Formula	Space group	Theory	Result
CaFIrO3	Pbcn	r²SCAN	computed direct band gap 0.65 eV
InS6Se2Ti5	C2/m	HSE06	computed direct band gap 0.68 eV
C2CaO6Sn	P2_1/c	r²SCAN	computed direct band gap 4.60 eV
Rb2GeCl4	P21212	HSE06	computed direct band gap 4.70 eV; computed band-gap energy (incl. SOC) 4.18 eV